Computed values

compound, symmetry, theory, result
CaIr(BO3)2, R-3, DFT (r2SCAN), Ir 5d PDOS per atom integrated over occupied states 6.7; centre of gravity of the occupied Ir 5d states with respect to the top of the valence band -2.98 eV; B 2p PDOS per atom integrated over occupied states 1.0; centre of gravity of the occupied B 2p states with respect to the top of the valence band -5.98 eV; O 2p PDOS per atom integrated over occupied states 5.0; centre of gravity of the occupied O 2p states with respect to the top of the valence band -4.42 eV
Ag2HfF6, P-62m, DFT (r2SCAN), Ag 4d PDOS per atom integrated over occupied states 10; centre of gravity of the occupied Ag 4d states with respect to the top of the valence band -0.38 eV; Hf 5d PDOS per atom integrated over occupied states 1.4; centre of gravity of the occupied Hf 5d states with respect to the top of the valence band -5.19 eV; F 2p PDOS per atom integrated over occupied states 5.6; centre of gravity of the occupied F 2p states with respect to the top of the valence band -3.98 eV
RbLiUBr5, C2/c, r2SCAN+U, Rb 4p PDOS per atom integrated over occupied states 6.0; centre of gravity of the occupied Rb 4p states with respect to the top of the valence band -11.27 eV; U 6d PDOS per atom integrated over occupied states 1.7; U 5f PDOS per atom integrated over occupied states 3.2; centre of gravity of the occupied U 5f states with respect to the top of the valence band -0.14 eV; Br 4p PDOS per atom integrated over occupied states 5.5
CaPtBi, Pnma, DFT (r2SCAN), Pt 5d PDOS per atom integrated over occupied states 9.3; mean energy of the filled platinum 5d states measured from the Fermi level -3.13 eV; Bi 6s PDOS per atom integrated over occupied states 1.8; mean energy of the filled bismuth 6s states measured from the Fermi level -11.50 eV; Bi 6p PDOS per atom integrated over occupied states 3.9; mean energy of the filled bismuth 6p states measured from the Fermi level -3.33 eV
Zr3IrGa5, P-62m, DFT (r2SCAN), Ga 4p PDOS per atom integrated over occupied states 2.3; mean energy of the filled gallium 4p states measured from the Fermi level -3.82 eV
La6Rh2PtN, R3, DFT (r2SCAN), La 5d PDOS per atom integrated over occupied states 1.9; mean energy of the filled lanthanum 5d states measured from the Fermi level -2.13 eV; La 4f PDOS per atom integrated over occupied states 0.2; mean energy of the filled lanthanum 4f states measured from the Fermi level -2.23 eV; Rh 4d PDOS per atom integrated over occupied states 8.3; mean energy of the filled rhodium 4d states measured from the Fermi level -2.74 eV
Ca2Au3Zn6, P-62m, DFT (r2SCAN), Au 5d PDOS per atom integrated over occupied states 9.8; mean energy of the filled gold 5d states measured from the Fermi level -5.00 eV; Zn 3d PDOS per atom integrated over occupied states 10; mean energy of the filled zinc 3d states measured from the Fermi level -7.56 eV
Na6Cl5F, C2/m, DFT (r2SCAN), Cl 3p PDOS per atom integrated over occupied states 5.8; centre of gravity of the occupied Cl 3p states with respect to the top of the valence band -0.92 eV; F 2p PDOS per atom integrated over occupied states 5.8; centre of gravity of the occupied F 2p states with respect to the top of the valence band -1.63 eV
Ni3PdTe8, C2/m, r2SCAN+rVV10, Ni 3d PDOS per atom integrated over occupied states 8.8; mean energy of the filled nickel 3d states measured from the Fermi level -2.67 eV; Pd 4d PDOS per atom integrated over occupied states 9.1; mean energy of the filled palladium 4d states measured from the Fermi level -4.12 eV; Te 5s PDOS per atom integrated over occupied states 1.9; mean energy of the filled tellurium 5s states measured from the Fermi level -11.69 eV
RaGdCuO2(BO3), P4bm, r2SCAN+U, B 2p PDOS per atom integrated over occupied states 1.0; centre of gravity of the occupied B 2p states with respect to the top of the valence band -4.69 eV; O 2p PDOS per atom integrated over occupied states 5.1; centre of gravity of the occupied O 2p states with respect to the top of the valence band -2.76 eV
BiSbTeO6, P-31c, DFT (r2SCAN), O 2p PDOS per atom integrated over occupied states 5.0; centre of gravity of the occupied O 2p states with respect to the top of the valence band -4.05 eV
Li3CuTe2, Ibam, DFT (r2SCAN), Cu 3d PDOS per atom integrated over occupied states 9.9; centre of gravity of the occupied Cu 3d states with respect to the top of the valence band -2.04 eV; Te 5s PDOS per atom integrated over occupied states 1.8; centre of gravity of the occupied Te 5s states with respect to the top of the valence band -10.99 eV; Te 5p PDOS per atom integrated over occupied states 5.2; centre of gravity of the occupied Te 5p states with respect to the top of the valence band -2.51 eV
Sc3Pt4In, R-3m, DFT (r2SCAN), Sc 3d PDOS per atom integrated over occupied states 1.8; mean energy of the filled scandium 3d states measured from the Fermi level -3.01 eV; Pt 5d PDOS per atom integrated over occupied states 9.0; mean energy of the filled platinum 5d states measured from the Fermi level -3.57 eV; In 5s PDOS per atom integrated over occupied states 1.2; mean energy of the filled indium 5s states measured from the Fermi level -6.34 eV
Ca3ZrZn4, P4/mmm, DFT (r2SCAN), Zr 4d PDOS per atom integrated over occupied states 3.6; mean energy of the filled zirconium 4d states measured from the Fermi level -1.68 eV; Zn 3d PDOS per atom integrated over occupied states 10; mean energy of the filled zinc 3d states measured from the Fermi level -7.22 eV
Zr6NiSn2, P-62m, DFT (r2SCAN), Sn 5p PDOS per atom integrated over occupied states 3.0; mean energy of the filled tin 5p states measured from the Fermi level -2.59 eV
CrMnP2, P2_1/m, DFT (r2SCAN), Cr 3d PDOS per atom integrated over occupied states 5.1; mean energy of the filled chromium 3d states measured from the Fermi level -2.47 eV; Mn 3d PDOS per atom integrated over occupied states 5.6; mean energy of the filled manganese 3d states measured from the Fermi level -3.25 eV; P 3p PDOS per atom integrated over occupied states 3.8; mean energy of the filled phosphorus 3p states measured from the Fermi level -4.02 eV
Cr2TiS4, Cm, DFT (r2SCAN), Cr 3d PDOS per atom integrated over occupied states 4.8; centre of gravity of the occupied Cr 3d states with respect to the top of the valence band -2.98 eV; Ti 3d PDOS per atom integrated over occupied states 2.7; centre of gravity of the occupied Ti 3d states with respect to the top of the valence band -3.17 eV; S 3p PDOS per atom integrated over occupied states 4.7; centre of gravity of the occupied S 3p states with respect to the top of the valence band -4.44 eV
V6CrAl2, P-3m1, DFT (r2SCAN), V 3d PDOS per atom integrated over occupied states 4.0; mean energy of the filled vanadium 3d states measured from the Fermi level -1.47 eV; Cr 3d PDOS per atom integrated over occupied states 5.2; mean energy of the filled chromium 3d states measured from the Fermi level -1.78 eV; Al 3p PDOS per atom integrated over occupied states 2.5; mean energy of the filled aluminum 3p states measured from the Fermi level -3.28 eV
Mg2Ga6Sn, Imm2, DFT (r2SCAN), Sn 5p PDOS per atom integrated over occupied states 2.1; mean energy of the filled tin 5p states measured from the Fermi level -3.35 eV
Co3InB, Pm-3m, DFT (r2SCAN), B 2p PDOS per atom integrated over occupied states 2.7; mean energy of the filled boron 2p states measured from the Fermi level -4.52 eV
La3Mg3IrIn2, P-62m, DFT (r2SCAN), La 5d PDOS per atom integrated over occupied states 2.3; mean energy of the filled lanthanum 5d states measured from the Fermi level -1.64 eV; La 4f PDOS per atom integrated over occupied states 0.2; mean energy of the filled lanthanum 4f states measured from the Fermi level -1.40 eV; Ir 5d PDOS per atom integrated over occupied states 8.2; mean energy of the filled iridium 5d states measured from the Fermi level -2.44 eV
MgPtIn5, P4/mmm, DFT (r2SCAN), Pt 5d PDOS per atom integrated over occupied states 9.0; mean energy of the filled platinum 5d states measured from the Fermi level -3.71 eV; In 5s PDOS per atom integrated over occupied states 1.2; mean energy of the filled indium 5s states measured from the Fermi level -5.50 eV; In 5p PDOS per atom integrated over occupied states 2.1; mean energy of the filled indium 5p states measured from the Fermi level -3.71 eV
Rh2FeSi, Cmcm, DFT (r2SCAN), Rh 4d PDOS per atom integrated over occupied states 8.4; mean energy of the filled rhodium 4d states measured from the Fermi level -3.32 eV; Fe 3d PDOS per atom integrated over occupied states 6.4; mean energy of the filled iron 3d states measured from the Fermi level -3.89 eV; Si 3p PDOS per atom integrated over occupied states 2.7; mean energy of the filled silicon 3p states measured from the Fermi level -4.97 eV
ScInAl2, P4/mmm, DFT (r2SCAN), Al 3p PDOS per atom integrated over occupied states 2.1; mean energy of the filled aluminum 3p states measured from the Fermi level -3.67 eV